PBEsol gives HfMoB4 in P6/mmm a lowest optical phonon at the zone centre (negative if imaginary) of 151.2 cm⁻¹, a mean linear thermal expansion coefficient at 300 K of 6.182 10⁻⁶/K, a thermal expansion coefficient across the c axis at 300 K of 3.857 10⁻⁶/K, a thermal expansion coefficient along the c axis at 300 K of 10.83 10⁻⁶/K, a mean Grüneisen parameter at 300 K of 1.785 and a heat capacity at constant pressure at 300 K of 101.04 J/(mol K).